DFT results

[Boltzmann equation in r2SCAN+U] Mg15Ni14O32 in R32, temperature: 300: mean width of the phonons, as a share of their frequency, in r2SCAN+U at 300 K = 1.3 %, share of the lattice thermal conductivity that is tunnelling between modes in r2SCAN+U at 300 K = 11 %